Calculated properties

crystal & space group & system & method & remark & result \\
\hline
monoclinic Ca$_2$Si$_3$O$_8$ & C2/m, monoclinic & (001) biaxial strain, ε = -0.5% & B3PW91 & - & onset of strong absorption (10 per μm) 8.160 eV; reflectance at 589 nm 6.707 %; refractive index at 589 nm 1.699; extinction coefficient at 589 nm 0.000; refractive index at 193 nm 1.855; extinction coefficient at 193 nm 0.000 \\
F-43m CdTe(110) on P-4m2 InGaSb2(112) [zincblende (110)], fit 2 & - & - & HSE06 & not checked against measurements & valence offset (film less substrate) -0.83 eV; conduction offset (film less substrate) 0.35 eV \\